Q: What does rev-vdW-DF2 give for CuZrF6 (P-3)?
A: The cell volume is 343.4 Å³ and the number of formula units Z is 3.

Q: What does r²SCAN+rVV10 give for In2GaSe4 (I-42m)?
A: The volume of the unit cell is 399.0 Å³, the number of formula units Z is 2 and the volume per atom is 28.50 Å³.

Task: estimate the r2SCAN result for Zr3Cu3Zn8 (Immm).
Answer: unit cell volume (28 atoms) 426.7 Å³

Q: What does PET-OMat-S (machine-learned potential) give for KOsO3 (Pm-3m)?
A: The cell volume V is 60.60 Å³ and the number of atoms in the cell is 5.